Simulation summary

compound	symmetry	system	functional	remark	result
CmFeAsO	P4/nmm, tetragonal	-	r²SCAN	-	energy above hull 0.0 meV/atom; cohesive energy 5.41 eV/atom; density 9.62 g/cm³; net moment 0.00 μB per formula unit; formation energy with spin-orbit coupling -1.856 eV/atom
Li3Ca2MoO6	C2/m	-	r2SCAN+U	-	calculated least direct gap 1.46 eV
PtRuTa₂	C2/m, monoclinic	-	r²SCAN	-	states at Fermi level with spin-orbit coupling 0.68 per eV per atom; cohesive energy with spin-orbit coupling 7.06 eV/atom
SnPtS₄	P3̄m1, trigonal	-	HSE06	-	calculated least direct gap 2.28 eV; calculated band gap with spin-orbit coupling 1.62 eV
Si substituting for Ga at the As-terminated ErAs(001)/GaAs(001) interface	-	at a coverage of 0.78 × 10¹⁴ atoms cm⁻²	r²SCAN	a nearly equal site gives another shift; the reference site may not be converged; an idealized interface; this method failed its lab check on Si and Ge	segregation energy (from the interior of GaAs) -0.67 eV
V3Ge0.25As0.75	Pm-3n	random alloy	r²SCAN	-	volume 13 Å³ per atom
Al₆MgO₁₀	Cm, monoclinic	-	r²SCAN	-	largest Pockels coefficient 0.12 pm/V; largest n3r 0.58 pm/V; largest n3r over the permittivity along the field 0.07 pm/V
WSi₂O₇	P2₁, monoclinic	-	r2SCAN+rVV10	-	density 4.55 g/cm³; energy above competing phases 18 meV/atom; cohesive energy 6.54 eV/atom
zircon-type scandium arsenate	I4₁/amd, tetragonal	F replacing O	HSE06	-	transition level above valence band (+1/-1) 3.74 eV; transition level below conduction band (+1/-1) 2.26 eV
Fe₇Ti₂	Fmmm, orthorhombic	-	LDA	doubtful: it includes the strain energy of another functional's geometry	energy of formation -0.2 eV per atom
amorphous aluminum-magnesium-oxygen (28.6 at.% Al, 14.3 at.% Mg and 57.1 at.% O)	-	Te replacing Al, average over sites	HSE06	this method failed its lab check; a learned potential made the glass	effective correlation energy U (charge +2) -0.58 eV; effective correlation energy U (charge +1) 3.04 eV
Mg2CoZn3	R-3m	-	HSE03	-	density of states within about 0.4 eV of the Fermi level 0.401 states/eV per atom
Pt₈Cr₂Mo	C2/m, monoclinic	-	r2SCAN+SOC	-	orbital moments (spins along b, Cr) 0.071 μB
C₁₄H₆AgN₇O₃	Cm, monoclinic	-	r2SCAN+rVV10	-	energy above hull 475 meV/atom; cohesive energy 5.26 eV/atom; density 1.96 g/cm³
C₂₄H₄₀N₂O₄	P1̄, triclinic	-	r2SCAN+rVV10	-	elastic constant (C44) 5.3 GPa; elastic constant (C55) 2.8 GPa; elastic constant (C66) 6.3 GPa; elastic constant (C14) 2.1 GPa; elastic constant (C15) -0.1 GPa; elastic constant (C16) 2.8 GPa
ZrTaC2	R-3m	-	Eliashberg theory (on r2SCAN's linear response, with PBEsol's spin-orbit correction)	-	Sommerfeld coefficient γ in r2SCAN, with any correction for spin-orbit coupling 4.09 mJ/(mol K²); superconducting temperature by anisotropic Eliashberg theory in r2SCAN, with any correction for spin-orbit coupling 4.6 K; electron-phonon coupling λ 0.59; superconducting temperature by isotropic Eliashberg theory in r2SCAN, with any correction for spin-orbit coupling 4.4 K; spread of the superconducting gap over the Fermi surface in r2SCAN, with any correction for spin-orbit coupling 30 %; London penetration depth without defects in r2SCAN, with any correction for spin-orbit coupling 40 nm